DFT results

DFT (r2SCAN) gives InHfS2 [R3m, rhombohedral] a nearest-neighbour bond length d(Hf–S) of 2.54 Å and a nearest-neighbour bond length d(In–S) of 3.43 Å. DFT (r2SCAN) gives Zr3O [R-3c, rhombohedral] a nearest-neighbour bond length d(Zr–O) of 2.27 Å. r²SCAN+U predicts that SrFeTi(PO4)3 [R3c, rhombohedral] has a nearest-neighbour bond length d(P–O) of 1.51 Å, a nearest-neighbour bond length d(Ti–O) of 1.91 Å, a nearest-neighbour bond length d(Fe–O) of 1.94 Å and a nearest-neighbour bond length d(Sr–O) of 2.53 Å. DFT (r2SCAN) gives Zr3CNS [P-3m1, trigonal] a nearest-neighbour bond length d(Zr–C) of 2.26 Å, a nearest-neighbour bond length d(Zr–N) of 2.31 Å and a nearest-neighbour bond length d(Zr–S) of 2.64 Å. DFT (r2SCAN) gives NaB(OH)4 [P212121] a nearest-neighbour bond length d(H–O) of 0.97 Å, a nearest-neighbour bond length d(B–O) of 1.47 Å and a nearest-neighbour bond length d(Na–O) of 2.32 Å. DFT (r2SCAN) predicts that YSc5In2 [Pbam, orthorhombic] has a nearest-neighbour bond length d(Sc–In) of 3.18 Å, a smallest scandium–scandium separation d_min of 3.18 Å and a nearest-neighbour bond length d(Y–Sc) of 3.25 Å. r²SCAN+U predicts that Cs2NaMnF6 [C2/m, monoclinic] has a nearest-neighbour bond length d(Mn–F) of 1.88 Å, a nearest-neighbour bond length d(Na–F) of 2.23 Å and a nearest-neighbour bond length d(Cs–F) of 3.04 Å. DFT (r2SCAN) predicts that TiMoRh6 [P4/mmm] has a smallest rhodium–rhodium separation d_min of 2.68 Å, a nearest-neighbour bond length d(Mo–Rh) of 2.69 Å and a nearest-neighbour bond length d(Ti–Rh) of 2.70 Å. DFT (r2SCAN) gives Rb3AgF7 [P4/mbm, tetragonal] a nearest-neighbour bond length d(Ag–F) of 1.90 Å and a nearest-neighbour bond length d(Rb–F) of 2.74 Å. r²SCAN+rVV10 gives BaAgNpSe3 [Cmcm] a nearest-neighbour bond length d(Ag–Se) of 2.63 Å, a nearest-neighbour bond length d(Np–Se) of 2.95 Å and a nearest-neighbour bond length d(Ba–Se) of 3.22 Å. r²SCAN+U predicts that FeHfSbO6 [P42nm, tetragonal] has a nearest-neighbour bond length d(Sb–O) of 1.98 Å, a nearest-neighbour bond length d(Fe–O) of 2.03 Å and a nearest-neighbour bond length d(Hf–O) of 2.06 Å. DFT (r2SCAN) predicts that AgCuGa2Se4 [I-4] has a nearest-neighbour bond length d(Ga–Se) of 2.42 Å, a nearest-neighbour bond length d(Cu–Se) of 2.43 Å and a nearest-neighbour bond length d(Ag–Se) of 2.61 Å. r²SCAN+rVV10 gives NaBiCd2Cl8 [P2/m, monoclinic] a nearest-neighbour bond length d(Cd–Cl) of 2.57 Å, a nearest-neighbour bond length d(Bi–Cl) of 2.70 Å and a nearest-neighbour bond length d(Na–Cl) of 2.73 Å. DFT (r2SCAN) gives Sc4Pd15Sn [P4/mmm, tetragonal] a nearest-neighbour bond length d(Sc–Pd) of 2.80 Å, a smallest palladium–palladium separation d_min of 2.81 Å and a nearest-neighbour bond length d(Pd–Sn) of 2.82 Å. DFT (r2SCAN) gives Pd2CuZn8 [P-1, triclinic] a smallest zinc–zinc separation d_min of 2.59 Å, a nearest-neighbour bond length d(Cu–Zn) of 2.62 Å and a nearest-neighbour bond length d(Pd–Zn) of 2.64 Å. r²SCAN+U predicts that SrFeF4 [I4/mcm, tetragonal] has a nearest-neighbour bond length d(Fe–F) of 1.98 Å and a nearest-neighbour bond length d(Sr–F) of 2.50 Å.